With r2SCAN meta-GGA, we obtain for CuTl3As2Se2 (P-4m2) (remark: without LO-TO splitting) a highest zone-center phonon frequency of 187 cm⁻¹.
Calculations on C7H4Ag3O5P (P2_1/c) with r2SCAN+rVV10 yield an electron density of states mass of 1.1 m_e, an effective density of conduction states at 300 K of 3.1e+19 per cm³, a distance to the next conduction band of 0.00 eV, a hole mass of 4.6 m_e, a hole density of states mass of 5.4 m_e and an effective density of valence states at 300 K of 3.2e+20 per cm³.
With r2SCAN+rVV10 with HSE06 band edges, we obtain for Si on Ga's site in GaTeCl (Pnnm) a zero phonon line (hole capture at charge 0) of 2.02 eV, a relaxation energy (hole capture at charge 0) of 0.69 eV, a mean phonon energy (hole capture at charge 0) of 17 meV, a lower bound on the Huang Rhys factor (hole capture at charge 0) of 41.3, a classical barrier to nonradiative capture (hole capture at charge 0) of 0.65 eV and an emission peak if radiative (hole capture at charge 0) of 1.34 eV.
Calculations on LaZrNi2Ge2 (P-3m1) with r2SCAN meta-GGA yield a formation energy of -0.81 eV per atom.